{"formula": "ZnCoO2", "sg": "P-4m2", "xc": "r2SCAN+U", "energy lowering from the most stable collinear to a spiral spin structure [meV per magnetic atom]": 0.0, "proportion of the spin-twist energy penalty cancelled by competing interactions [%]": 15, "canting angle from collinear alignment of the spin spiral's closest spins that rotate relative to each other [degrees]": 0.00, "spin rotation per unit length along the spiral propagation direction [° per nm]": 0}
{"formula": "Hf2FeAs2", "sg": "P63/mmc", "xc": "DFT-r2SCAN", "energy lowering from the most stable collinear to a spiral spin structure [meV per magnetic atom]": 0.0, "spin rotation per unit length along the spiral propagation direction [° per nm]": 0, "canting angle from collinear alignment of the spin spiral's closest spins that rotate relative to each other [degrees]": 0.00}
{"formula": "Sc3Mn2Si3", "sg": "Cmcm", "xc": "DFT-r2SCAN", "energy lowering from the most stable collinear to a spiral spin structure [meV per magnetic atom]": 0.0, "spin rotation per unit length along the spiral propagation direction [° per nm]": 0, "canting angle from collinear alignment of the spin spiral's closest spins that rotate relative to each other [degrees]": 0.00}